Simulation summary

Na$_{3}$V$_{4}$O$_{8}$ [Pmmn, #59] by PBE+U → cell volume (Z = 2) 353.4 Å³, volume per atom 11.78 Å³
HfNb$_{3}$O$_{8}$ [Immm, #71] by PBE → cell volume 293.1 Å³, number of atoms in the cell 24
RbTaO3 [Pm-3m] by PBEsol → cell volume (Z = 1) 65.34 Å³
Ca$_{2}$LuSbO$_{6}$ [P2$_{1}$/c, #14] by r²SCAN → cell volume (20 atoms) 255.8 Å³, volume per atom 12.79 Å³
La2PtTe [R-3m] by HISS → cell volume (hexagonal axes, Z = 3) 375.4 Å³, volume per atom 31.28 Å³
Zn$_{3}$Al$_{2}$S$_{5}$Se [R3, #146] by PBEsol → cell volume (hexagonal axes) 685.7 Å³, number of atoms in the cell 33
Heusler YPd$_{2}$Sn by MACE-MPA-0 (machine-learned potential) → cell volume (Z = 4) 316.3 Å³
Sc$_{2}$InGaO$_{6}$ [R3, #146] by LDA → cell volume (hexagonal axes) 333.2 Å³, number of formula units Z 3
MgGeN2 [R-3m] by WC → cell volume (hexagonal axes, 12 atoms) 117.0 Å³
FeSi [C2/m] by r²SCAN → cell volume (16 atoms) 195.8 Å³
Ti$_{2}$Nb$_{2}$CN$_{3}$ [I4/mmm, #139] by PET-MAD-S 1.6 (machine-learned potential) → cell volume 166.0 Å³, number of atoms in the cell 16
YNiNbO$_{5}$ [P1, #1] by r2SCAN+U → cell volume (Z = 8) 750.1 Å³
Hg$_{3}$ZnS$_{2}$Te$_{2}$ [Amm2, #38] by PET-MAD-S 1.6+D3(BJ) (machine-learned potential) → cell volume 452.3 Å³, number of formula units Z 2
LaIrCo$_{2}$ [C2/m, #12] by PBEsol (remark: doubtful: it relaxed to a cell whose proportions differ from the given one's by over 8%) → cell volume (8 atoms) 144.7 Å³
SnHgSe$_{2}$ [Cm, #8] by PET-OMat-S+D3(BJ) (machine-learned potential) → cell volume (8 atoms) 213.6 Å³
Ag2B2SeTe3 [C2] by PBEsol → cell volume 352.1 Å³, number of atoms in the cell 16, volume per atom 22.01 Å³